Computed values

formula & symmetry & case & method & remark & result \\
\hline
rhombohedral AlLaO3 & R-3c & mobile holes (h⁺) & HSE06 + spin-orbit coupling & - & Seebeck coefficient at 900 K (doping 1e+18 per cm³) 882 μV/K; Seebeck coefficient at 900 K (doping 1e+19 per cm³) 684 μV/K; Seebeck coefficient at 900 K (doping 1e+20 per cm³) 486 μV/K; Seebeck coefficient at 900 K (doping 1e+21 per cm³) 291 μV/K \\
Nb2AmCs2O7 & Cmcm & - & r2SCAN meta-GGA & - & largest spin moment within a sphere 6.00 μB \\
Al2Ag2Se3S & C2 & Co(Al), under the most favorable growth conditions for the defect & r2SCAN with HSE06 band edges & further charges may be stable & formation energy with Fermi level at valence band top (charge 0) 0.62 eV; formation energy with Fermi level at valence band top (charge -1) 1.60 eV; formation energy with Fermi level at valence band top (charge -2) 4.67 eV \\
V3BaO8 & C2/m & +2% (001) biaxial strain & HSE06 hybrid DFT & - & net moment 0.08 μB/atom \\
Nb3SeBr7 & P3m1 & calculated at 300 K & r2SCAN+rVV10 & - & median free path (heat carriers) 55 nm; median speed (heat carriers) 2.2 km/s; median lifetime (heat carriers) 19 ps \\
Rh2Co7Fe & P-1 & - & r2SCAN meta-GGA & - & plasma frequency 5.33 eV; rms Fermi velocity 4.22 ×10⁵ m/s; resistivity times mean free path 9.54 ×10⁻¹⁶ Ω m²; lowest plasma frequency 5.14 eV; highest plasma frequency 5.67 eV; resistivity times mean free path along best axis 8.84 ×10⁻¹⁶ Ω m² \\
GaBNP & C2/m & free-standing 2D crystal, 1 layer thick & rVV10 & - & cleavage energy 0.48 J/m2 \\
HoRbS2 & R-3m & calculated at 600 K & r2SCAN+rVV10 & - & lattice thermal conductivity within one 100 nm grain (a) 2.1 W/(m K); lattice thermal conductivity within one 100 nm grain (b) 2.1 W/(m K); lattice thermal conductivity within one 100 nm grain (c) 1.1 W/(m K) \\
MnCs3Br7 & P4/mbm & - & r2SCAN+U+rVV10 & - & magnetisation 0.088 T \\
BiPb2Ba4AsSb2 & Pm & - & PET-MAD-S 1.6 (machine-learned potential) & - & bulk modulus 26 GPa \\
Hf3Ni4Bi2Sb2 & I-42m & - & r2SCAN meta-GGA & - & mean phonon frequency (Hf) 127 cm-1; mean phonon frequency (Ni) 202 cm-1; mean phonon frequency (Bi) 105 cm-1; mean phonon frequency (Sb) 149 cm-1 \\
Tl2US4 & Pbam & - & r2SCAN+rVV10 shifted to the HSE06 gap & - & refractive index at 589 nm (along a) 3.73; refractive index at 589 nm (along b) 3.98; refractive index at 589 nm (along c) 3.26 \\
LaNiZn2 & R3m & - & r2SCAN meta-GGA & - & states at the Fermi level per eV per atom of its element (La 5d) 1.35; states at the Fermi level per eV per atom of its element (La 4f) 0.12; states at the Fermi level per eV per atom of its element (Ni 3d) 0.52; states at the Fermi level per eV per atom of its element (Zn 3d) 0.012 \\
CoGa/InP(110) contact & - & - & r2SCAN meta-GGA & - & interface energy 0.95 J/m² \\
Au3Er & Pmmn & - & r2SCAN meta-GGA & - & phonon energy below which half of the resistivity at 77 K lies 7.7 meV \\
PtSr2GeN & P21/m & - & r2SCAN meta-GGA & - & unscreened plasma energy of free electrons 3.16 eV; least unscreened plasma energy over polarisations 1.26 eV; lowest plasmon 11.44 eV; sunlight absorbed by an opaque piece 54 %; width of hyperbolic range 1.05 eV \\
RhRu3Sc4 & I4/mmm & - & r2SCAN meta-GGA & - & plasma frequency 6.45 eV; rms Fermi velocity 6.98 ×10⁵ m/s; resistivity times mean free path 8.60 ×10⁻¹⁶ Ω m²; lowest plasma frequency 6.21 eV; highest plasma frequency 6.57 eV; resistivity times mean free path along best axis 8.32 ×10⁻¹⁶ Ω m² \\
KPBr4 & P21/c & - & r2SCAN+rVV10 & - & field gradient Vzz (K) -1.30 ×10²¹ V/m²; field gradient's asymmetry (K) 0.39; quadrupole coupling size (K) 1.89 MHz; highest NQR line (K) 0.968 MHz; field gradient Vzz (P) -5.04 ×10²¹ V/m²; field gradient's asymmetry (P) 0.05 \\
GaNiTe & R-3m & - & r2SCAN+rVV10 & - & permittivity at 633 nm (ε1) 1.9; permittivity at 633 nm (ε2) 14 \\
NiAs-type MgSe & P63/mmc & - & r2SCAN meta-GGA & - & electron mass (in the ab plane) 0.44 m_e; electron mass (along c) 0.29 m_e \\
ScZrN2 & P4/mmm & - & r2SCAN meta-GGA & - & colour CIELAB (L*) 82; colour CIELAB (a*) 13; colour CIELAB (b*) 81; colour CIELAB (C*) 82 \\
CaSb2F12 & C2 & - & r2SCAN+rVV10 & - & bulk modulus 19 GPa \\
HgGeBi2 & I-42d & - & r2SCAN+rVV10 & - & density 8.34 g/cm³; cohesive energy 2.25 eV/atom; states at Fermi level 0.15 per eV per atom \\
Ag2Cu2Pd5 & P-1 & - & r2SCAN meta-GGA & - & unscreened plasma energy of free electrons 4.52 eV; least unscreened plasma energy over polarisations 3.87 eV; plasmonic quality −ε1/ε2 at 633 nm 0.48; sunlight absorbed by an opaque piece 34 %; daylight through a 10 nm film 27 %; width of hyperbolic range 0.00 eV \\
Zr9Mo4B & P63/mmc & - & r2SCAN meta-GGA & - & absorption of a small sphere in water (400 to 700 nm) 11 μm²/μm³; absorption of a small sphere in water (700 to 1350 nm) 3.8 μm²/μm³ \\
PbNaKCl6 & P-31c & - & r2SCAN+rVV10 & - & nearest neighbours (Pb–Cl) 2.55 Å; nearest neighbours (Na–Cl) 2.77 Å; nearest neighbours (K–Cl) 3.09 Å \\
NbTi5 & Amm2 & - & r2SCAN meta-GGA & - & nearest neighbours (Ti–Nb) 2.79 Å; nearest neighbours (Ti–Ti) 2.80 Å \\
TaFeTe3 & P21/m & - & rev-vdW-DF2 & - & lattice constant a 7.486 Å; lattice constant b 3.552 Å; lattice constant c 10.04 Å; density 8.199 g/cm³; mean distance to the nearest neighbour 2.668 Å; β of the conventional cell 109.9 ° \\
Th2CsI5 & P-1 & - & r2SCAN+rVV10 & - & density 6.06 g/cm³; energy above competing phases 55 meV/atom; cohesive energy 3.92 eV/atom \\
wurtzite ZnS & P63mc & Cu on Zn's site & r2SCAN with HSE06 band edges & further charges may be stable & unpaired electrons (charge 0) 1; unpaired electrons (charge -1) 0.00 \\
PaCsOS2 & P21/m & - & r2SCAN+rVV10 & without LO-TO splitting & top optical phonon 789 cm-1 \\
SrCaMgZn & F-43m & - & r2SCAN meta-GGA & - & colour CIELAB (L*) 82; colour CIELAB (a*) -4; colour CIELAB (b*) 2; colour CIELAB (C*) 4 \\